With DFT-r2SCAN, we obtain for Zn$_2$Ga$_5$Al$_2$ (No. 2) an elastic constant C$_{44}$ of 10.1 GPa, an elastic constant C$_{55}$ of 14.3 GPa, an elastic constant C$_{66}$ of 21.4 GPa, an elastic constant C$_{14}$ of -2.7 GPa, an elastic constant C$_{15}$ of 3.3 GPa and an elastic constant C$_{16}$ of -0.7 GPa.

Calculations on ZnSb$_2$F$_8$ (No. 12) with r2SCAN+rVV10 (remark: elastically unstable) yield an elastic constant C$_{46}$ of 12.1 GPa.

With DFT-r2SCAN, we obtain for Y$_8$Rh$_5$C$_{12}$ (No. 12) an elastic constant C$_{11}$ of 246 GPa, an elastic constant C$_{12}$ of 57.3 GPa, an elastic constant C$_{13}$ of 107 GPa, an elastic constant C$_{22}$ of 180 GPa, an elastic constant C$_{23}$ of 60.3 GPa and an elastic constant C$_{33}$ of 203 GPa.

Calculations on Sr$_5$BiNi$_2$O$_{10}$ (No. 139) with r2SCAN+U yield an elastic constant C$_{11}$ of 202 GPa, an elastic constant C$_{12}$ of 75.0 GPa, an elastic constant C$_{13}$ of 80.3 GPa, an elastic constant C$_{33}$ of 128 GPa, an elastic constant C$_{44}$ of 65.8 GPa and an elastic constant C$_{66}$ of 87.1 GPa.

Calculations on K$_3$PuO$_4$(OH)$_2$·2H$_2$O (No. 14) with DFT-r2SCAN yield an elastic constant C$_{46}$ of -2.0 GPa.

Calculations on CaCuPtO$_4$ (No. 15) with DFT-r2SCAN yield an elastic constant C$_{11}$ of 144 GPa, an elastic constant C$_{12}$ of 79.2 GPa, an elastic constant C$_{13}$ of 108 GPa, an elastic constant C$_{22}$ of 195 GPa, an elastic constant C$_{23}$ of 122 GPa and an elastic constant C$_{33}$ of 232 GPa.

Calculations on ScTi$_2$VO$_6$ (No. 1) with r2SCAN+U yield an elastic constant C$_{24}$ of 2.5 GPa, an elastic constant C$_{25}$ of -4.4 GPa, an elastic constant C$_{26}$ of -3.5 GPa, an elastic constant C$_{34}$ of 5.3 GPa, an elastic constant C$_{35}$ of 7.2 GPa and an elastic constant C$_{36}$ of 1.2 GPa.

Calculations on FeNi$_3$ (No. 12) with DFT-r2SCAN yield an elastic constant C$_{44}$ of 112 GPa, an elastic constant C$_{55}$ of 101 GPa, an elastic constant C$_{66}$ of 56.7 GPa, an elastic constant C$_{15}$ of 14.7 GPa, an elastic constant C$_{25}$ of 33.3 GPa and an elastic constant C$_{35}$ of -46.6 GPa.

Calculations on C9H15N3O (P-1) with r2SCAN+rVV10 yield an elastic constant C$_{45}$ of -0.4 GPa, an elastic constant C$_{46}$ of -3.0 GPa and an elastic constant C$_{56}$ of 0.5 GPa.

Calculations on Sc$_4$As$_2$TeSe (No. 10) with DFT-r2SCAN yield an elastic constant C$_{46}$ of 17.3 GPa.

Calculations on SrNiAs$_2$ (No. 63) with DFT-r2SCAN yield an elastic constant C$_{11}$ of 119 GPa, an elastic constant C$_{12}$ of 45.7 GPa, an elastic constant C$_{13}$ of 55.5 GPa, an elastic constant C$_{22}$ of 150 GPa, an elastic constant C$_{23}$ of 56.3 GPa and an elastic constant C$_{33}$ of 131 GPa.

With DFT-r2SCAN, we obtain for CaSc$_2$Ga$_3$ (No. 123) an elastic constant C$_{11}$ of 79.5 GPa, an elastic constant C$_{12}$ of 55.9 GPa, an elastic constant C$_{13}$ of 56.2 GPa, an elastic constant C$_{33}$ of 89.1 GPa, an elastic constant C$_{44}$ of 58.2 GPa and an elastic constant C$_{66}$ of 62.7 GPa.

Calculations on Sr3Mg2Cu4 (C2/m) with DFT-r2SCAN yield an elastic constant C$_{11}$ of 54.8 GPa, an elastic constant C$_{12}$ of 26.6 GPa, an elastic constant C$_{13}$ of 22.5 GPa, an elastic constant C$_{22}$ of 64.2 GPa, an elastic constant C$_{23}$ of 39.7 GPa and an elastic constant C$_{33}$ of 48.4 GPa.

With DFT-r2SCAN, we obtain for Sc2Se2S (C2/m) an elastic constant C$_{11}$ of 109 GPa, an elastic constant C$_{12}$ of 28.5 GPa, an elastic constant C$_{13}$ of 27.4 GPa, an elastic constant C$_{22}$ of 113 GPa, an elastic constant C$_{23}$ of 31.3 GPa and an elastic constant C$_{33}$ of 99.1 GPa.

Calculations on C$_{10}$H$_5$BrO$_3$ (No. 2) with r2SCAN+rVV10 yield an elastic constant C$_{24}$ of -2.3 GPa, an elastic constant C$_{25}$ of -1.0 GPa, an elastic constant C$_{26}$ of 0.6 GPa, an elastic constant C$_{34}$ of 5.6 GPa, an elastic constant C$_{35}$ of -1.8 GPa and an elastic constant C$_{36}$ of -2.0 GPa.

Calculations on LiCrMo2O8 (P-1) with r2SCAN+U yield an elastic constant C$_{44}$ of 27.5 GPa, an elastic constant C$_{55}$ of 39.6 GPa, an elastic constant C$_{66}$ of 31.5 GPa, an elastic constant C$_{14}$ of 8.6 GPa, an elastic constant C$_{15}$ of 2.2 GPa and an elastic constant C$_{16}$ of -6.1 GPa.

Calculations on Sr$_2$BiGaSe$_5$ (No. 36) with r2SCAN+rVV10 yield an elastic constant C$_{11}$ of 95.1 GPa, an elastic constant C$_{12}$ of 27.2 GPa, an elastic constant C$_{13}$ of 32.7 GPa, an elastic constant C$_{22}$ of 61.4 GPa, an elastic constant C$_{23}$ of 36.2 GPa and an elastic constant C$_{33}$ of 60.9 GPa.

Calculations on Hf$_8$C$_3$N$_2$ (No. 12) with DFT-r2SCAN yield an elastic constant C$_{46}$ of -10.9 GPa.

Calculations on La$_2$NiPdAs$_2$ (No. 187) with DFT-r2SCAN yield an elastic constant C$_{11}$ of 173 GPa, an elastic constant C$_{12}$ of 92.9 GPa, an elastic constant C$_{13}$ of 65.8 GPa, an elastic constant C$_{33}$ of 128 GPa and an elastic constant C$_{44}$ of 41.9 GPa.

With r2SCAN+rVV10, we obtain for La$_3$AlC$_3$ (No. 51) an elastic constant C$_{44}$ of 32.2 GPa, an elastic constant C$_{55}$ of 32.9 GPa and an elastic constant C$_{66}$ of 44.5 GPa.

Calculations on Sc$_4$C$_2$SbS (No. 187) with DFT-r2SCAN yield an elastic constant C$_{11}$ of 229 GPa, an elastic constant C$_{12}$ of 70.4 GPa, an elastic constant C$_{13}$ of 57.0 GPa, an elastic constant C$_{33}$ of 231 GPa and an elastic constant C$_{44}$ of 72.0 GPa.

Calculations on NH4NaSO4·2H2O (P212121) with r2SCAN+rVV10 and r2SCAN yield an elastic constant C$_{44}$ of 9.5 GPa, an elastic constant C$_{55}$ of 7.1 GPa and an elastic constant C$_{66}$ of 9.5 GPa.

With DFT-r2SCAN, we obtain for La3AgAl3Si2 (P-62m) an elastic constant C$_{11}$ of 85.0 GPa, an elastic constant C$_{12}$ of 66.6 GPa, an elastic constant C$_{13}$ of 54.0 GPa, an elastic constant C$_{33}$ of 146 GPa and an elastic constant C$_{44}$ of 69.3 GPa.

Calculations on Y2Rh3In (P-3m1) with DFT-r2SCAN yield an elastic constant C$_{11}$ of 194 GPa, an elastic constant C$_{12}$ of 105 GPa, an elastic constant C$_{13}$ of 93.8 GPa, an elastic constant C$_{33}$ of 202 GPa, an elastic constant C$_{44}$ of 44.6 GPa and an elastic constant C$_{14}$ of 5.2 GPa.